formula	space group	functional	remark	result
CuPt-ordered In2AsSb	-	optB88-vdW	-	cell volume (hexagonal axes) 402.0 Å³; number of formula units Z 3
orthorhombic Zn2MgTe3	Pmm2, #25	SevenNet-0 (machine-learned potential)	-	unit cell volume 373.5 Å³; number of atoms in the cell 12; volume per atom 31.13 Å³
rhombohedral Mo2VTiO6	R3, #146	DFT (PBEsol)	doubtful	volume of the unit cell (hexagonal axes) 305.8 Å³; number of formula units Z 3; volume per atom 10.19 Å³
InGa2P3	P3m1	PET-MAD-S 1.6+D3(BJ) (machine-learned potential)	-	cell volume V 260.7 Å³; number of atoms in the cell 12; volume per atom 21.72 Å³